DFT results

Q: What does HSE06 hybrid DFT give for a random alloy of LuNb0.25Ta0.75O4 in C2/c?
A: The theoretical band gap including spin-orbit coupling is 5.31 eV.